Crystal & Space group & Functional & Result \\
\hline
Mg3Sn5 & Cmmm & r²SCAN & energy above the convex hull 151 meV per atom; cohesive energy 2.67 eV per atom; density of states at the Fermi level 0.42 per eV per atom; unrenormalized Sommerfeld coefficient γ$_{0}$ 7.84 mJ/(mol K²); crystal density 5.62 g cm⁻³; formation enthalpy with spin-orbit coupling 0.006 eV per atom \\
C$_{3}$Ge$_{2}$N$_{3}$V$_{8}$ & P$\bar{3}$m1, trigonal & r²SCAN & energy above the convex hull 80 meV per atom; cohesive energy 5.92 eV per atom; density of states at the Fermi level 0.51 per eV per atom; unrenormalized Sommerfeld coefficient γ$_{0}$ 19.2 mJ/(mol K²); crystal density 6.28 g cm⁻³ \\